Computed values

Gd3BiO7 [Cmcm]
functional: r²SCAN
magnetic moment: 0.00 Bohr magnetons per atom